Simulation summary

CsEuI2Br (space group P4/mbm) by r²SCAN+rVV10 (remark: the magnetic order is undecided) => total magnetic moment 7.0 μB per formula unit
SrZnAs2 (space group P21/m) by r²SCAN+rVV10 => total magnetic moment 0.00 μB per formula unit
C7H11NNiO8 (space group P-1) by r²SCAN+U+rVV10 => total magnetic moment per formula unit 2.00 μB
YZr4C4N (space group I4/mmm) by GGA-PBEsol => magnetic moment 0.00 μB/formula unit
rubidium disilicate (space group C2/c) by r²SCAN => net moment 0.00 μB/formula unit
Gd3YO6 (space group Ia-3) by r²SCAN+rVV10 => magnetic moment per formula unit 0.00 μB
MnFeTe2 (space group Pmma) by r²SCAN+rVV10 => total magnetic moment 0.00 μB/formula unit
RuRhBr6 (space group P-31m) by LDA (remark: doubtful: the smearing may have much effect on the result) => total spin moment 0.24 μB per formula unit
Mg3Ni2O6 (space group R-3c) by r²SCAN (remark: another spin order may be lower) => net moment per formula unit 2.00 μB
WNb2Cr2N5 (space group Imm2) by TASK (remark: another spin order may be lower) => total magnetic moment 5.50 μB per formula unit
HgNbI6 (space group C2/m) by r²SCAN+rVV10 => net magnetic moment 0.00 μB per formula unit
famatinite-type Cu3SbSe4 by r²SCAN+rVV10 => net magnetic moment per f.u. 0.00 Bohr magnetons
BaAu2 (space group P6/mmm) by r²SCAN => net magnetic moment 0.00 μB per formula unit
Ta5Sn4 (space group I4/m) by r²SCAN => total magnetic moment per formula unit 0.00 μB
TlAg3S2 (space group C2/m) by GGA-PBE => magnetic moment per formula unit 0.00 μB
strontium zincate (space group P3m1) by r²SCAN => net magnetic moment per f.u. 0.00 Bohr magnetons
CuHg2AlTe4 (space group I-42m) by r²SCAN => total magnetic moment per formula unit 0.00 μB
K6Co2O7 (space group P2_1/c) by r²SCAN+U => magnetic moment per formula unit 0.00 μB
RbAlMo2O8 (space group P-3m1) by r²SCAN => total magnetic moment 0.00 μB/formula unit
LiNbSe2 (space group P31m) by r²SCAN+rVV10 => net magnetic moment per f.u. 0.00 Bohr magnetons
Fe4ZnGa3 (space group R-3m) by HSE03 (remark: another spin order may be lower) => magnetic moment 10.96 μB/formula unit
TaNbCo4 (space group R-3m) by AM05 => total spin moment 0.38 μB per formula unit
TiCu (space group P4/mmm) by r²SCAN (remark: other calculations of this phase find no net moment) => total magnetic moment 0.99 μB/formula unit
Sr2VSbO6 (space group Pna2_1) by HSE06 => total magnetic moment 0.00 μB per formula unit